Calculated properties

Ag<sub>2</sub>GeMgS<sub>4</sub> (#31), calculated at 300 K
functional: DFT-r2SCAN
lattice contribution to the thermal conductivity: 1.0 W/m-K
lattice contribution to thermal conductivity in the isotopically pure limit: 1.0 W/m-K
κ<sub>L</sub> at 100 nm grain size: 0.75 W/m-K
phonon thermal diffusivity D<sub>ph</sub>: 0.61 mm²/s
isochoric volumetric heat capacity: 1.68 MJ/(m³ K)
anharmonic phonon line width in % of frequency (heat-capacity-weighted average): 4.3

Pb<sub>3</sub>Se<sub>5</sub>Sn<sub>2</sub> (#166), (11-20) face, 8.5-Å-thick slab
functional: DFT-PBEsol
surface formation energy: 0.34 J/m²